Calculated properties

According to HSE06+BSE, CaSeF6 (C2/m, no. 12) has a binding energy of the lowest zero-momentum exciton of 1.968 eV, a lowest optically allowed excitonic transition energy of 4.038 eV, an E_onset (α = 10 μm⁻¹) of 3.905 eV, a reflectivity at 589 nm of 6.304 % and a 589 nm refractive index of 1.671.
According to HSE06+BSE, AgBC4PN3 (R3m, no. 160) (-2.4% [11-20] uniaxial strain) has a binding energy of the lowest zero-momentum exciton of 2.822 eV and a lowest optically allowed excitonic transition energy of 3.623 eV.
At the HSE06+BSE level, calcium peroxide (Cmcm, no. 63) (at the lattice parameters of SrO2) shows a binding energy of the lowest zero-momentum exciton of 2.803 eV and a lowest optically allowed excitonic transition energy of 3.939 eV.
At the G0W0+BSE level, hafnia (Pca2_1, no. 29) shows a binding energy of the lowest zero-momentum exciton of 0.577 eV, a lowest optically allowed excitonic transition energy of 5.878 eV and a 589 nm refractive index with excitonic contributions included of 2.236. When HfO2 (phase not stated) is measured, the refractive index is 1.95 (infrared).